compound & symmetry & measured & theory & result \\
\hline
V$_3$Si & Fm$\bar{3}$m & V3Si (A15, Pm-3n): Sommerfeld coefficient 52.8 mJ/(mol K²) & PBEsol+DMFT & γ 19.024 mJ/(mol K²) \\
Ca$_2$LaSbN & P4/mmm & - & r2SCAN meta-GGA & energy above the ground-state hull 58 meV per atom; cohesive energy of the solid 4.32 eV atom⁻¹; DOS at the Fermi level 0.43 per eV per atom; Sommerfeld constant without mass enhancement 5.10 mJ/(mol K²); ρ 4.89 g/cm^3; E$_{form}$ (SOC) -1.235 eV atom⁻¹ \\
Ba2TmCu3O7 & Pmmm & - & r2SCAN meta-GGA & energy above the ground-state hull 14 meV per atom; DOS at the Fermi level 0.19 per eV per atom; Sommerfeld constant without mass enhancement 5.9 mJ/(mol K²); ρ 7.29 g/cm^3; net magnetic moment excluding 4f moments 0.00 μB per formula unit \\
Ca3Cu2Ga9 & Immm & - & r2SCAN meta-GGA & energy above the ground-state hull 19 meV per atom; cohesive energy of the solid 3.26 eV atom⁻¹; DOS at the Fermi level 0.20 per eV per atom; Sommerfeld constant without mass enhancement 6.4 mJ/(mol K²); ρ 5.72 g/cm^3 \\
ZrCoNiSn & F$\bar{4}$3m & - & r2SCAN meta-GGA & energy above the ground-state hull 165 meV per atom; cohesive energy of the solid 4.98 eV atom⁻¹; DOS at the Fermi level 0.41 per eV per atom; Sommerfeld constant without mass enhancement 3.88 mJ/(mol K²); ρ 8.75 g/cm^3; E$_{form}$ (SOC) -0.400 eV atom⁻¹ \\
Fe$_2$CuAl$_3$ & P4/mmm & - & PBEsol+DMFT & γ 17.484 mJ/(mol K²) \\
TiMoTe3F & P3m1 & - & r2SCAN+rVV10 & heat capacity C$_v$ at 50 K 47.4 J/(mol K); heat capacity C$_v$ at 100 K 96.0 J/(mol K); heat capacity C$_v$ at 200 K 130.8 J/(mol K); heat capacity C$_v$ at 298 K 140.4 J/(mol K); heat capacity C$_v$ at 600 K 147.0 J/(mol K); heat capacity C$_v$ at 1000 K 148.8 J/(mol K) \\
Mo$_2$Ir$_5$Pt & Amm2 & - & PBEsol+DMFT & γ 14.664 mJ/(mol K²) \\
RhPtPd$_2$Ga$_2$ & Pmc2$_1$ & - & PBEsol+DMFT & γ 5.580 mJ/(mol K²) \\
Ag2S & Cmcm & Ag2S (α): heat capacity 18.8 cal/(mol K) (273 to 448 K) & r2SCAN meta-GGA & heat capacity C$_v$ at 50 K 40.8 J/(mol K); heat capacity C$_v$ at 100 K 55.5 J/(mol K); heat capacity C$_v$ at 200 K 67.8 J/(mol K); heat capacity C$_v$ at 298 K 71.4 J/(mol K); heat capacity C$_v$ at 600 K 73.8 J/(mol K); heat capacity C$_v$ at 1000 K 74.4 J/(mol K) \\
Ba$_2$MgZn$_2$ & C2/c & - & r2SCAN meta-GGA & energy above the ground-state hull 36 meV per atom; cohesive energy of the solid 1.88 eV atom⁻¹; DOS at the Fermi level 0.98 per eV per atom; Sommerfeld constant without mass enhancement 11.50 mJ/(mol K²); ρ 4.38 g/cm^3 \\
ilmenite-type ZnSiO$_3$ & - & ZnSiO3 (orthorhombic, Pbca): standard entropy 90 J/(mol K) & r2SCAN meta-GGA & entropy of lattice vibrations at 50 K 2.5 J/(mol K); entropy of lattice vibrations at 100 K 13.5 J/(mol K); entropy of lattice vibrations at 200 K 41.5 J/(mol K); entropy of lattice vibrations at 298 K 70.0 J/(mol K); entropy of lattice vibrations at 600 K 138.5 J/(mol K); entropy of lattice vibrations at 1000 K 197.5 J/(mol K) \\
PdCuAu$_2$ & P4/mmm & - & r2SCAN meta-GGA & energy above the ground-state hull 14 meV per atom; cohesive energy of the solid 3.81 eV atom⁻¹; DOS at the Fermi level 0.30 per eV per atom; Sommerfeld constant without mass enhancement 2.88 mJ/(mol K²); ρ 15.16 g/cm^3; E$_{form}$ (SOC) -0.115 eV atom⁻¹ \\
Mg2Pt8As & P4/mmm & - & r2SCAN meta-GGA & energy above the ground-state hull 8 meV per atom; cohesive energy of the solid 5.26 eV atom⁻¹; DOS at the Fermi level 0.74 per eV per atom; Sommerfeld constant without mass enhancement 19.1 mJ/(mol K²); ρ 16.27 g/cm^3; E$_{form}$ (SOC) -0.521 eV atom⁻¹ \\
Zr$_3$Ni$_8$Ga & R3m & - & r2SCAN meta-GGA & energy above the ground-state hull 65 meV per atom; cohesive energy of the solid 5.19 eV atom⁻¹; DOS at the Fermi level 0.66 per eV per atom; Sommerfeld constant without mass enhancement 18.6 mJ/(mol K²); ρ 8.47 g/cm^3 \\
Hf$_3$Ir$_3$Co$_3$AlIn$_2$ & Imm2 & - & PBEsol+DMFT & γ 69.95 mJ/(mol K²) \\